{"formula": "MnFe6PtN2 (manganese iron platinum nitride)", "sg": "Fm-3m", "xc": "DFT (r2SCAN)", "total magnetic moment [μB per formula unit]": 19.96}
{"formula": "cubic perovskite FeBaO3", "xc": "DFT (r2SCAN)", "net magnetic moment [μB per formula unit]": 4.0}
{"formula": "RhSF", "sg": "P42/mmc", "xc": "DFT (r2SCAN)", "total spin moment [μB per formula unit]": 0.00}
{"formula": "OsSi2P4", "sg": "Pc", "xc": "DFT (r2SCAN)", "total spin moment [μB per formula unit]": 0.00}
{"formula": "MnAg2SiSe4", "sg": "Pmn21", "xc": "r2SCAN+rVV10", "net magnetic moment [μB per formula unit]": 0.00}
{"formula": "CuFe2Se4", "sg": "C2/m", "xc": "DFT (r2SCAN)", "remark": "another spin order may be lower", "magnetic moment [μB per formula unit]": 5.54}
{"formula": "B2 MoW", "sg": "Pm-3m", "xc": "DFT (r2SCAN)", "magnetic moment per formula unit [μB]": 0.00}
{"formula": "RuNF2", "sg": "P21/c", "xc": "r2SCAN+rVV10", "total magnetic moment [μB per formula unit]": 0.00}
{"formula": "CsRbPd2F6 (cesium rubidium palladium fluoride)", "sg": "P63/mmc", "xc": "r2SCAN+rVV10", "net magnetic moment [μB per formula unit]": 0.00}
{"formula": "Hf-Rh-Pd-Ag compound Hf3Rh2Pd5Ag10", "sg": "P4/mmm", "xc": "DFT (r2SCAN)", "magnetic moment [μB/formula unit]": 0.00}
{"formula": "Ag2CuN4O12", "sg": "P-1", "xc": "DFT (r2SCAN)", "magnetic moment [μB/formula unit]": 1.00}
{"formula": "CoNi3Pt", "sg": "P21/m", "xc": "DFT (r2SCAN)", "total spin moment [μB per formula unit]": 4.69}
{"formula": "Ta-Ru-Au compound Ta2RuAu", "sg": "Fm-3m", "xc": "DFT (r2SCAN)", "remark": "the magnetic order is undecided", "net moment per formula unit [μB]": 0.00}
{"formula": "Mg(HF)2(BF4)2", "sg": "P-1", "xc": "r2SCAN+rVV10", "magnetic moment per formula unit [μB]": 0.00}
{"formula": "Pt2Ba6AsI3", "sg": "C2/m", "xc": "r2SCAN+rVV10", "magnetic moment [μB per formula unit]": 0.90}
{"formula": "Y-Mn-Al compound YMn6Al6", "sg": "Imm2", "xc": "DFT (r2SCAN)", "total spin moment per formula unit [μB]": 0.00}